PBE run on SrZrO3 in Pnma finished: volume of the conventional unit cell = 282.6 Å³, number of formula units Z = 4
r²SCAN+rVV10 run on Rb3Al4SbBr12 in I23 finished: volume of the conventional unit cell (40 atoms) = 1333 Å³, volume per atom = 33.33 Å³
PET-OMat-S (machine-learned potential) run on Cr3N in P-6m2, No. 187 finished: volume of the conventional unit cell (4 atoms) = 40.22 Å³
PET-OMat-S (machine-learned potential) run on Cr4MgGa in P4/nmm (remark: not the ground state) finished: volume of the conventional unit cell (Z = 2) = 162.5 Å³
r²SCAN+U+rVV10 run on NiO2 in P63mc finished: volume of the conventional unit cell = 57.84 Å³, number of formula units Z = 2
LDA run on Ba3SrNb2O9 in P-3m1, No. 164 finished: volume of the conventional unit cell (Z = 1) = 225.3 Å³
SevenNet-l3i5 (machine-learned potential) run on Hf2ZrPd4Si4 in Immm finished: volume of the conventional unit cell = 358.5 Å³, number of atoms in the cell = 22, volume per atom = 16.29 Å³
PBEsol run on ThCr2Si2-type SrCo2P2 finished: volume of the conventional unit cell (10 atoms) = 159.9 Å³, volume per atom = 15.99 Å³
r2SCAN run on Sr2EuSbO6 in R-3, No. 148 finished: volume of the conventional unit cell (hexagonal axes, 30 atoms) = 434.1 Å³, volume per atom = 14.47 Å³
SevenNet-l3i5 (machine-learned potential) run on Ni8AgAu in P2/m, No. 10 finished: volume of the conventional unit cell = 125.2 Å³, number of formula units Z = 1
PBE+D3(BJ) run on CdZnSSe in P3m1 finished: volume of the conventional unit cell = 97.17 Å³, number of atoms in the cell = 4
r2SCAN run on Co7Ni2Cu in P3m1, No. 156 finished: volume of the conventional unit cell = 107.4 Å³, number of formula units Z = 1